Calculated properties

According to r2SCAN+U, trigonal LiMnScCl6 (P-31c, no. 163) has an energy above hull of 30 meV/atom and a density of 2.71 g/cm³.
At the r2SCAN+rVV10 level, C5H9ClI5N5O (P-1) shows an energy above hull of 101 meV/atom, a cohesive energy of 3.95 eV/atom, a density of 3.23 g/cm³ and a formation energy with spin-orbit coupling of -0.293 eV/atom.
At the r2SCAN+U level, monoclinic Na2SrPuBr8 (P2/m, no. 10) shows an energy above hull of 47 meV/atom and a density of 4.04 g/cm³.
According to r²SCAN, rhombohedral Na4SrF6 (R-3c, no. 167) has an energy above hull of 225 meV/atom, a cohesive energy of 4.11 eV/atom and a density of 2.51 g/cm³.
According to r2SCAN+U, Ag3UCl8 (C222) has an energy above hull of 46 meV/atom and a density of 4.09 g/cm³.
According to r2SCAN+rVV10, trigonal TlLaBr (P-3m1, no. 164) has an energy above hull of 64 meV/atom, a cohesive energy of 3.98 eV/atom, a density of 7.09 g/cm³ and a formation energy with spin-orbit coupling of -1.326 eV/atom.
According to r2SCAN+rVV10, AgSbCl4 (C2/c) has an energy above hull of 43 meV/atom, a cohesive energy of 2.78 eV/atom, a density of 3.94 g/cm³ and a formation energy with spin-orbit coupling of -0.907 eV/atom.
At the r2SCAN+rVV10 level, rhombohedral K2ZnSnBr6 (R3, no. 146) shows an energy above hull of 81 meV/atom, a cohesive energy of 2.88 eV/atom, a density of 3.47 g/cm³ and a formation energy with spin-orbit coupling of -1.286 eV/atom.
At the r²SCAN level, rhombohedral K3Ac3NpO8 (R-3m, no. 166) shows an energy above hull of 69 meV/atom, a cohesive energy of 5.61 eV/atom, a density of 6.22 g/cm³ and a formation energy with spin-orbit coupling of -2.924 eV/atom.
According to r2SCAN+rVV10, monoclinic K2AgLaCl6 (P2_1/c, no. 14) has an energy above hull of 60 meV/atom, a cohesive energy of 3.88 eV/atom and a density of 3.13 g/cm³.
According to r²SCAN, orthorhombic MnScAlS4 (Imma, no. 74) has an energy above hull of 42 meV/atom, a cohesive energy of 4.76 eV/atom and a density of 3.04 g/cm³.
According to r2SCAN+rVV10, monoclinic C24H34O6 (C2, no. 5) has an energy above hull of 192 meV/atom, a cohesive energy of 4.62 eV/atom and a density of 1.27 g/cm³.
At the r²SCAN level, monoclinic KAsH (C2/m, no. 12) shows an energy above hull of 21 meV/atom, a cohesive energy of 2.39 eV/atom and a density of 2.73 g/cm³.
At the r2SCAN+rVV10 level, cubic Tl2SeCl6 (Fm-3m, no. 225) shows an energy above hull of 0.0 meV/atom, a cohesive energy of 2.58 eV/atom, a density of 4.97 g/cm³ and a formation energy with spin-orbit coupling of -0.842 eV/atom.
According to r2SCAN+rVV10, trigonal WMo2S6 (P3m1, no. 156) has an energy above hull of 8 meV/atom, a cohesive energy of 5.28 eV/atom, a density of 5.62 g/cm³ and a formation energy with spin-orbit coupling of -0.949 eV/atom.
According to r²SCAN, rhombohedral PmCoH6 (R-3m, no. 166) (remark: 4f levels left out) has an energy above hull of 0.0 meV/atom and a density of 5.55 g/cm³.
According to r²SCAN, NaLi6TaO6 (R-3m) has an energy above hull of 19 meV/atom, a cohesive energy of 4.89 eV/atom, a density of 4.16 g/cm³ and a formation energy with spin-orbit coupling of -2.352 eV/atom.
At the r²SCAN level, monoclinic KAcW2O8 (C2/m, no. 12) shows an energy above hull of 0.0 meV/atom, a cohesive energy of 6.37 eV/atom, a density of 6.99 g/cm³ and a formation energy with spin-orbit coupling of -2.771 eV/atom.
According to r2SCAN+rVV10, CsLiSnSe2 (C2/m) has an energy above hull of 73 meV/atom, a cohesive energy of 3.31 eV/atom, a density of 4.18 g/cm³ and a formation energy with spin-orbit coupling of -1.049 eV/atom.
At the r2SCAN+U+rVV10 level, cubic K6NiCl8 (Fm-3m, no. 225) shows an energy above hull of 32 meV/atom and a density of 2.09 g/cm³.
At the r2SCAN+rVV10 level, (H3O)CdCl3 (Pnma) shows an energy above hull of 26 meV/atom, a cohesive energy of 3.01 eV/atom and a density of 2.99 g/cm³.
According to r2SCAN+rVV10, trigonal Mg2SeBr2 (P-3m1, no. 164) has an energy above hull of 2 meV/atom, a cohesive energy of 3.47 eV/atom and a density of 3.96 g/cm³.
At the r2SCAN+rVV10 level, Rb2Y2PaSe6 (C2/m) shows an energy above hull of 3 meV/atom, a cohesive energy of 4.97 eV/atom, a density of 4.82 g/cm³ and a formation energy with spin-orbit coupling of -1.928 eV/atom.
At the r2SCAN+rVV10 level, trigonal Ba6P3Br2Cl (P-3m1, no. 164) shows an energy above hull of 0.0 meV/atom, a cohesive energy of 4.26 eV/atom and a density of 4.26 g/cm³.
According to r2SCAN+rVV10, orthorhombic CsNa2CuBr4 (Cmcm, no. 63) has an energy above hull of 24 meV/atom, a cohesive energy of 3.12 eV/atom and a density of 4.02 g/cm³.
According to r2SCAN+rVV10, orthorhombic K2CaCuBr5 (Cmc2_1, no. 36) has an energy above hull of 6 meV/atom, a cohesive energy of 3.47 eV/atom and a density of 3.67 g/cm³.
At the r2SCAN+U level, Cr3Sb(PO4)6 (P1) shows an energy above hull of 48 meV/atom, a density of 3.33 g/cm³ and a formation energy with spin-orbit coupling of -2.179 eV/atom.
At the r2SCAN+rVV10 level, BaP (C2/m) shows an energy above hull of 32 meV/atom, a cohesive energy of 4.10 eV/atom and a density of 4.58 g/cm³.
At the r²SCAN level, K3Zn2Cl2F5 (I4/mmm) shows an energy above hull of 15 meV/atom, a cohesive energy of 3.62 eV/atom and a density of 3.42 g/cm³.
At the r2SCAN+U+rVV10 level, monoclinic CrBr2 (chromium(II) bromide) (C2/m, no. 12) shows an energy above hull of 0.0 meV/atom and a density of 4.39 g/cm³. When it is measured, the density is 4.36 g/cm³ (monoclinic).
At the r2SCAN+rVV10 level, orthorhombic C3H4N2S (Pbca, no. 61) shows an energy above hull of 178 meV/atom, a cohesive energy of 4.56 eV/atom and a density of 1.62 g/cm³.
According to r²SCAN, Li4Ag3CaF12 (Im-3) has an energy above hull of 5 meV/atom, a cohesive energy of 3.88 eV/atom and a density of 4.80 g/cm³.